Simulation summary

Mn3CoSi4 (R3, no. 146); DFT-r2SCAN; total magnetization per formula unit 6.26 μ_B
Ba2Si5N8 (Pmn2_1, no. 31); DFT-r2SCAN; total spin moment 0.00 μB per formula unit
SrYNi2P2 (P6_3/mmc, no. 194); DFT-r2SCAN; magnetic moment per formula unit 0.00 μB
ZrTi2N (C222_1, no. 20); DFT-r2SCAN; magnetic moment 0.00 μB per formula unit
LaAcO2Te (Cmcm, no. 63); DFT-HSE06; magnetic moment 0.00 μB/formula unit
K3Ag2HgF9 (C2/m, no. 12); DFT-r2SCAN; net moment per formula unit 0.00 μB
Sr2Y2RhPd3 (Pmm2, no. 25); DFT-r2SCAN; net magnetic moment 0.00 μB per formula unit
AlSiN2H (Pca2_1, no. 29); DFT-PBE; net moment 0.00 μB/formula unit
AcVO4 (P2_1/c, no. 14); r²SCAN+U; total moment μ_tot 0.00 μB per formula unit
CaEuSi4 (P-3m1); DFT-r2SCAN; total magnetization per formula unit 6.93 μ_B
Y2O2(O2) (C2/m, no. 12); DFT-r2SCAN; magnetic moment 0.00 μB per formula unit
Sc3Cu11 (Immm, no. 71); DFT-r2SCAN; total moment μ_tot 0.00 μB per formula unit
Fe3Co4In (Pmmm); DFT-r2SCAN (remark: another spin order may be lower); magnetic moment 14.99 μB per formula unit
BaAgInSn2 (I-4m2, no. 119); DFT-r2SCAN; magnetic moment per formula unit 0.00 μB
LiNiCrF6 (P4_2nm, no. 102); DFT-PBE; total moment μ_tot 1.00 μB per formula unit
PbY2O2 (I4/mmm, no. 139); DFT-r2SCAN; total magnetic moment 0.00 μB/formula unit
Os4AlSi3 (I4/mmm, no. 139); DFT-r2SCAN; magnetic moment 0.00 μB per formula unit
LiMg3Zr4N8 (P-4m2, no. 115); DFT-r2SCAN; total magnetization per formula unit 0.82 μ_B
SrHfV2O8 (C2/c, no. 15); r²SCAN+U; total magnetization per formula unit 0.00 μ_B
NbNi5 (F-43m); DFT-r2SCAN (remark: the magnetic order is undecided); magnetic moment per formula unit 0.74 μB
AlCoRhNi (Pmmm, no. 47); rVV10 (remark: another spin order may be lower); magnetic moment 2.21 μB per formula unit
MnHf2Te2 (I4/mmm); DFT-r2SCAN; total spin moment 0.00 μB per formula unit
B2 PuSe; MS0 (remark: another spin order may be lower); total spin moment 6.00 μB/formula unit
Fe5Co3 (Im-3m, no. 229); DFT (LDA); net moment 17.88 μB/formula unit